First-principles data

[DFT-r2SCAN] Ca2ScTaN4 [P2/m]: number of electrons in occupied 3d states per Sc atom = 1.4, VBM-referenced center of mass of the occupied Sc 3d partial DOS = -2.52 eV, number of electrons in occupied 5d states per Ta atom = 2.7, VBM-referenced center of mass of the occupied Ta 5d partial DOS = -3.70 eV, number of electrons in occupied 2p states per N atom = 4.4, VBM-referenced center of mass of the occupied N 2p partial DOS = -2.55 eV
[DFT-r2SCAN] MoIrZn [P4mm]: mean Bader atomic volume of molybdenum = 13.3 Å³, mean Bader atomic volume of iridium = 17.1 Å³, mean Bader atomic volume of zinc = 12.7 Å³
[r2SCAN+rVV10 with HSE06 band edges] Cs2NaErCl6 [Fm-3m], Cs vacancy (remark: further charges may be stable): ZPL of the conduction-band-to-defect transition (initial charge state 0) = 5.27 eV, relaxation energy for electron capture in charge state 0 = 1.93 eV, mean phonon energy of the q → q − 1 electron-capture transition with q = 0 = 25 meV, Huang–Rhys factor S (lower bound, electron capture, q = 0) = 75.8, classical nonradiative multiphonon (NMP) barrier for electron capture in charge state 0 = 1.45 eV, emission maximum assuming radiative electron capture by a center of charge 0 = 3.34 eV
[DFT-r2SCAN] ErTaRu2 [Fm-3m]: modulus of rigidity (G) = 85 GPa, modulus of elasticity = 224 GPa